## Sr2AuSn (P4/mmm)
r2SCAN results
compression modulus: 40 GPa

## NaIn4Bi3 (P-3m1)
r²SCAN+rVV10 results
compression modulus: 28 GPa

## Hf2N2Te (P63/mmc)
r2SCAN results
compression modulus: 151 GPa

## Gd3N2S (P-3m1)
r2SCAN results
compression modulus: 131 GPa

## Ba4Ga3Si (Pmm2)
r2SCAN results
compression modulus: 25 GPa

## ZrAl8C7 (R-3m)
r2SCAN results
compression modulus: 179 GPa

## CrTiSbO6 (P42nm)
r²SCAN+U results
compression modulus: 224 GPa

## K3Co(CN)6 (P21/c)
r2SCAN results
compression modulus: 19 GPa

## ordered Cs1.5Rb0.5PbGe (I-42d)
r²SCAN+rVV10 results
compression modulus: 15 GPa

## Ba2PdGe6 (P-3m1)
r2SCAN results
compression modulus: 38 GPa

## Zr2Ru6B (Fm-3m)
r2SCAN results
compression modulus: 250 GPa

## YBiMg2O6 (R3)
r2SCAN results
compression modulus: 132 GPa

## MgHfWO6 (P42nm)
r2SCAN results
compression modulus: 185 GPa

## ScC (Pnma)
r2SCAN results
compression modulus: 162 GPa

## B2 ScMg
r2SCAN results
compression modulus: 52 GPa

## CdCl2-type CdBr2
r²SCAN+rVV10 results
compression modulus: 22 GPa